DFT results

Mg<sub>2</sub>Ru<sub>5</sub>Si<sub>2</sub>Sn (P4/mbm, tetragonal); r²SCAN; magnetic moment 0.15 μB/atom
BF<sub>6</sub>P (P1, triclinic); r²SCAN+rVV10; magnetic moment 0.00 μB/atom